First-principles data

Na<sub>3</sub>Ag<sub>3</sub>ZnF<sub>8</sub> in R-3m, #166
functional: HSE06
computed band gap: 3.8 eV

MgGa<sub>2</sub>(110) slab in I4/mmm, #139, thickness t = 8.6 Å
functional: HSE06
computed band gap: 0.0 eV